formula; symmetry; method; result
YCoZn; C2/m; r2SCAN with spin–orbit coupling; orbital magnetic moment of cobalt with spins along the b axis 0.068 μ_B
MnCoRuZn; F-43m; r2SCAN with spin–orbit coupling; "orbital moment μL of Co with magnetisation parallel to [1 −1 1] 0.060 μ_B; orbital moment μL of Co with magnetisation parallel to [110] 0.076 μ_B"
NiCu; P63/mmc; r2SCAN with spin–orbit coupling; "orbital moment of Ni for c-axis magnetisation 0.046 μ_B; local orbital moment on Ni for spin quantisation along the a axis 0.035 μ_B"
MnCrGeO6; P42nm; r2SCAN with spin–orbit coupling; "orbital moment of Cr for c-axis magnetisation -0.028 μ_B; local orbital moment on Mn for spin quantisation along the a axis -0.016 μ_B; local orbital moment on Cr for spin quantisation along the a axis -0.028 μ_B"
Ca2CrO3(PO4); Cm; r2SCAN with spin–orbit coupling; "orbital magnetic moment of chromium with spins along the b axis -0.007 μ_B; chromium orbital moment m_orb for the [1 0 0.18] spin direction -0.012 μ_B"
CrOBr; Pmmn; r2SCAN with spin–orbit coupling; local orbital moment on Cr for spin quantisation along the a axis -0.014 μ_B